| compound | space group | case | theory | remark | result | lab value |
|---|---|---|---|---|---|---|
| Al3Ni2Ru3Ti2(110) surface | P4mm | 4.3-Å-thick slab | r²SCAN+rVV10 | doubtful: it includes the strain energy of another functional's geometry | γ_surf 2.5 J m-2 | - |
| Pd2NiAgO6 | C2/m | - | r²SCAN | - | ρ_calc 6.01 g/cm3; energy above the lowest-energy combination of other phases 42 meV per atom; E_coh per atom 3.85 eV per atom | - |
| ordered Sn0.125Si0.875 | Pmm2 | - | r²SCAN | - | incompressibility 87 GPa | - |
| Ni2NdP2 | I4/mmm | - | r²SCAN | metallic, and in good metals electrons carry most of the heat | B/G ratio 1.59; longitudinal speed of sound 5.92 km/s; transverse speed of sound 3.46 km/s; mean acoustic wave velocity 3.84 km/s; T_D 466 K; minimum lattice thermal conductivity 1.2 W/(m K) | - |
| Ca5LaTl6 | Cmmm | - | r²SCAN | - | volume 29 Å^3/atom | - |
| Sc2Se2S | C2/m | vacancy on the S sublattice, in the growth environment that most promotes this defect | r²SCAN with HSE06 band edges | further charges may be stable | formation energy ΔE_f with the Fermi level at the center of the bandgap 1.11 eV | - |
| CrTeSe4 | C2/m | T = 300 K | r²SCAN+rVV10 | - | cubic anharmonic force as a percentage of the harmonic force at classical thermal displacements 18; four-phonon percentage of the total scattering rate of heat-carrying phonons 5; coherences' conductivity κ_C as a percentage of total lattice thermal conductivity 1 | - |
| VNbMgO2F8 | Cm | +2.4% strain applied along the [100] axis | BEEF-vdW | - | volume 16 Å^3/atom | - |
| Pd4P | I41/a | - | r²SCAN | - | elastic shear modulus 37.7 GPa; Young modulus 105 GPa; Poisson's ratio σ 0.39; ρ_calc 10.2 g/cm3; B 164 GPa; universal anisotropy index A^U 1.5 | Pd4P (amorphous): shear modulus 28.2 GPa, Young's modulus 80.5 GPa, Poisson's ratio 0.416, density 10.22 g/cm³, bulk modulus 160 GPa |
| Ga9K2Cs | I-4m2 | - | HSE | - | theoretical E_g 0.4 eV | - |
| Al5P2Sb3 | I-4m2 | - | HSE12s | - | theoretical E_g 1.3 eV | - |
| Al11PtSr | C2/m | - | r²SCAN | - | volume 18 Å^3/atom | - |
| YTiAu2Ge2 | P3m1 | on the lattice of YScAu2Ge2 | GGA-PBEsol | - | average distance from each atom to its closest neighbor 2.682 Å; mean distance between the titanium site and the 14 closest atoms 3.060 Å | - |
| AuCs3I2 | I4/mmm | - | GGA-PBEsol | - | lowest zone-centre optic mode frequency (negative when imaginary) 14.30 cm⁻¹; average ε_∞ 3.138; static refractive index n(0) averaged over directions 1.771; extraordinary minus ordinary refractive index -0.001 | - |
| In7ZnSr2 | P-4m2 | - | r²SCAN | - | interband imaginary permittivity ε″ at 3 eV 16; interband imaginary permittivity ε″ at 5 eV 3.4 | - |
| Bi2Te3 | P21/m | - | r²SCAN | - | lowest zone-centre optic mode frequency (negative when imaginary) 34.38 cm⁻¹ | - |